1. monoclinic WTeSe (space group C2/m, no. 12), nanosheet, layer count 1: PBE+D3(BJ) cleavage energy 0.58 J/m2
2. InSbSe3 (space group R3m), sheet, 1 layer: rVV10 cleavage energy 0.40 J/m2
3. monoclinic In4TeSeS2 (space group Pm, no. 6), nanosheet, 2-layer: r2SCAN+D3(BJ) cleavage energy 0.23 J/m2
4. orthorhombic ordered WS0.5Se1.5 (space group Pmn21, no. 31), nanosheet, 3-layer: r2SCAN+D3(BJ) cleavage energy 0.49 J/m2